First-principles data

[r²SCAN with HSE06 band edges] BeGeN2 in Pna21, N antisite on the Ge site, in equilibrium with the phases into which the crystal would decompose: defect formation energy at the valence band maximum (q = +1) = 5.65 eV, defect formation energy at the valence band maximum (q = 0) = 7.51 eV, defect formation energy at the valence band maximum (q = -1) = 10.46 eV, defect formation energy at the valence band maximum (q = -2) = 13.87 eV, defect formation energy at the valence band maximum (q = -3) = 18.31 eV
[r²SCAN with HSE06 band edges] 6H-SiC (0001) covered by PdBi2 (remark: this method failed its lab check): n-type SBH = 1.26 eV, p-type SBH = 1.65 eV
[r²SCAN + SOC] Pb6S5 in C2/m (remark: The undoped crystal's own electrons and holes change the coefficient by 10 μV/K or more up to 10²⁰ per cm³ at 300 K, up to 10²⁰ at 600 K and up to 10²¹ at 900 K, and the second set's often at heavier doping and lower temperature too. Those values, of which some even have their sign reversed, hang on the overlap, and on giving electrons and holes the same relaxation time. r2SCAN can close a real gap. HSE06 gives these bands no gap): intrinsic Seebeck coefficient at room temperature = -15 μV K⁻¹, intrinsic Seebeck coefficient at 600 K = -14 μV K⁻¹, intrinsic Seebeck coefficient at 900 K = -9 μV K⁻¹
[r²SCAN+rVV10] BiPa3S8 in R-3m: DOS at E_F with SOC = 0.54 per eV per atom
[DFT (r2SCAN)] half-Heusler ZrIrSb: C11 = 260 GPa, C12 = 114 GPa, C44 = 79.5 GPa
[r²SCAN+U] Rb3CeV2O8 in P-3m1: conduction-band effective mass = 1.80 m0
[DFT (r2SCAN)] Ti15TcS32 in Cm: theoretical band gap = 0.1 eV
[DFT (r2SCAN)] InVO4 in P-1: formation energy from the elements = -2.2 eV atom⁻¹
[r²SCAN+rVV10] Cc Cu2GeS3 (010) with a Fm-3m Au (111) overlayer: shortest distance across the interface = 2.46 angstrom, interface dipole Δ = 0.263 eV
[r²SCAN+U] rhombohedral perovskite LaNiO3: average on-site IFC (La) = 157 N/m, average on-site IFC (Ni) = 344 N/m, average on-site IFC (O) = 132 N/m
[r²SCAN+rVV10] La2O in P4/mmm: bulk modulus K = 77 GPa
[r²SCAN+U+rVV10] MgCo2Mn4O12 in C2: conduction-band effective mass = 2.10 m0
[r²SCAN+rVV10] LaAsTe(001) surface in Pnma, LaTe termination above As, from the bulk band edges: valence band maximum below the vacuum level = 4.1 eV
[DFT (LDA)] C10H6O6 in C2/c, at 4.5 GPa: conduction-band effective mass = 2.22 m0
[DFT (r2SCAN)] Na3CoO2 in P42/mnm, at 300 K: a-axis lattice thermal conductivity = 2.1 W/(m K), phonon thermal conductivity along b = 2.1 W/(m K), lattice thermal conductivity along the c axis = 2.4 W/(m K)
[HSE06 + SOC] Ag2Al2Te3S in C2, holes in the valence band: maximum PF/τ at room temperature with a Seebeck coefficient of at least 100 μV/K in magnitude = 4.4 ×10¹⁰ W/(m K² s)
[DFT (r2SCAN)] LaCeZn2As2O2 in P4mm: lanthanum 5d occupation number per atom = 1.3, barycentre of the filled part of the La 5d band referenced to the Fermi energy = -5.03 eV, lanthanum 4f occupation number per atom = 0.2, barycentre of the filled part of the La 4f band referenced to the Fermi energy = -4.07 eV, cerium 5d occupation number per atom = 1.3, barycentre of the filled part of the Ce 5d band referenced to the Fermi energy = -5.08 eV
[DFT (r2SCAN)] YHfCoAs2 in P63mc: yttrium 4d occupation number per atom = 2.2, hafnium 5d occupation number per atom = 3.1, DOS-weighted average of E − E_VBM over occupied Hf 5d states = -3.38 eV, cobalt 3d occupation number per atom = 8.0, DOS-weighted average of E − E_VBM over occupied Co 3d states = -2.02 eV, arsenic 4s occupation number per atom = 1.5
[DFT (r2SCAN)] TiV5Au2 in P-4m2: average volume per atom = 15 Å³ per atom
[r²SCAN+U] EuNpO4 in R-3m: plasma frequency = 0.55 eV, rms electron group velocity at E_F = 0.81 ×10⁵ m/s, figure of merit ρ_0λ = 171 ×10⁻¹⁶ Ω m², ħω_p,min = 0.26 eV, Drude plasma energy (maximum over directions) = 0.65 eV, ρλ product along the best axis = 127 ×10⁻¹⁶ Ω m²
[r²SCAN+rVV10] TlAgTe in Pnma: average phonon frequency of the Tl atoms = 41 cm^-1, average phonon frequency of the Ag atoms = 69 cm^-1, average phonon frequency of the Te atoms = 90 cm^-1
[r²SCAN+rVV10] BiSi2O4 in R-3m: average volume per atom = 21 Å³ per atom
[r²SCAN + SOC] Sb2Se2S in R-3m (remark: The undoped crystal's own electrons and holes change the coefficient by 10 μV/K or more up to 10¹⁸ per cm³ at 300 K, up to 10¹⁹ at 600 K and up to 10²⁰ at 900 K, and the second set's often at heavier doping and lower temperature too. Those values hang on the gap, and on giving electrons and holes the same relaxation time. r2SCAN usually makes a gap too narrow. HSE06 gives these bands a gap of 0.18 eV): electrical conductivity per relaxation time σ/τ of the undoped material at room temperature = 0.14 ×10¹⁸ per Ω m s, electrical conductivity per relaxation time σ/τ of the undoped material at 600 K = 0.64 ×10¹⁸ per Ω m s
[MS2] PdNi3Si2 in P4mm: formation energy from the elements = -0.5 eV atom⁻¹
[DFT (r2SCAN)] LaAgAuSn in F-43m: ε″ (interband, 3 eV) = 8.6, ε″ (interband, 5 eV) = 7.2
[DFT (r2SCAN)] Sr2Au3Ga in Pmm2: C44 = 14.4 GPa, C55 = 20.8 GPa, C66 = 21.9 GPa
[DFT (r2SCAN)] LiPoO2Br in P21/m: effective mass of electrons along the crystallographic b axis = 0.46 m0, conduction-band effective mass at 16° from the a axis = 2.4 m0, electron effective mass at 16° from c* = 5.2 m0
[DFT (r2SCAN)] La2BiO5 in C2: C11 = 186 GPa, C12 = 58.7 GPa, C13 = 56.8 GPa, C22 = 129 GPa, C23 = 57.3 GPa, C33 = 197 GPa
[r²SCAN0] Al5InGa2P2As6 in Cm (remark: doubtful: it includes the strain energy of another functional's geometry): energy of mixing ΔE_mix (reference states: In3GaPAs3 and Al3GaPAs3, both in space group P3m1) = 0.864 meV atom⁻¹
[r²SCAN+rVV10] PbGaIBr4 in C2/m: energy above the convex hull = 70 meV atom⁻¹, E_coh per atom = 2.78 eV atom⁻¹, D_calc = 4.39 g/cc, formation energy with SOC = -0.813 eV atom⁻¹
[DFT (PBEsol)] PdIn2F5 in P4/mmm, -1% biaxial strain in the (001) plane: electronic DOS in a window of about ±0.2 eV centered on the Fermi energy = 0.070 states/eV per atom, strain energy per atom = 1.075 meV atom⁻¹, mean biaxial stress (tension positive) = -0.459 GPa
[DFT (r2SCAN)] CaMg4Si2 in P42/mnm (remark: metallic, and in good metals electrons carry most of the heat): K/G = 1.49, longitudinal wave speed c_L = 6.86 km/s, shear-wave speed c_s = 4.09 km/s, Debye velocity = 4.52 km/s, Debye temperature T_D = 484 K, minimum lattice thermal conductivity = 1.1 W/(m K)